Computed values

We ran r2SCAN+rVV10, harmonic on ZnInAsSe [R3m, #160] and found that its phonon cut-off frequency from r2SCAN including dispersion interactions is 254 cm-1, its S<sub>vib</sub>(298 K, r2SCAN+vdW) is 151.6 J/(mol K), its frequency of the most unstable phonon mode in r2SCAN with van der Waals corrections (negative, or 0 if none is unstable) is 0 cm-1, its RMS displacement of In along one axis at 0 K (r2SCAN) is 0.0418 Å, its In-sublattice mean force constant at the r2SCAN level is 151 N/m and its one-dimensional root-mean-square displacement of indium at 298 K from dispersion-corrected r2SCAN is 0.1133 Å.